compound  space group  theory  result
KLiNb2O6  R3  SevenNet-0+D3(BJ) (machine-learned potential)  unit cell volume (hexagonal axes) 379.0 Å³; number of formula units Z 3
hcp Rh  P63/mmc  GFN1-xTB (tight binding)  unit-cell volume 28.76 Å³; number of atoms in the cell 2
half-Heusler TaRuSb  -  r²SCAN+rVV10  unit cell volume (Z = 4) 231.1 Å³
K2CuAs  No. 63  HSE  cell volume 455.0 Å³; number of atoms in the cell 16
ZnIrB4C16N16  No. 12  r²SCAN+rVV10  unit-cell volume 1121 Å³; number of formula units Z 2
Cd5HgTe6  No. 157  r²SCAN  unit-cell volume (12 atoms) 423.8 Å³
LaZrNi2  No. 38  GGA-PBEsol  cell volume V 149.3 Å³; number of formula units Z 2; volume per atom 18.66 Å³
ordered Cd0.75Zn0.25Te  No. 31  r²SCAN+rVV10  unit-cell volume 525.9 Å³; number of atoms in the cell 16
D019 MoRh3  -  r²SCAN  volume of the unit cell (8 atoms) 112.0 Å³
RhGeO4  No. 65  HSE  unit cell volume (12 atoms) 117.5 Å³
SbB3N4  No. 215  GGA-PBEsol  unit-cell volume (8 atoms) 66.73 Å³
ScHf2Pt2  P4/mbm  r²SCAN  unit cell volume (Z = 2) 194.9 Å³
ordered Cd0.5Zn0.5WO4  No. 3  PBEsol+U  unit cell volume (12 atoms) 139.9 Å³; volume per atom 11.66 Å³
vacancy-ordered double perovskite Rb2TiCl6  -  r²SCAN+rVV10  unit cell volume 952.9 Å³; number of atoms in the cell 36
Y2Cu3AlGa  Cm  HSE  cell volume V 258.3 Å³; number of formula units Z 2
Cu2SbAsS4  P21/m  r²SCAN  volume of the conventional unit cell 323.8 Å³; number of formula units Z 2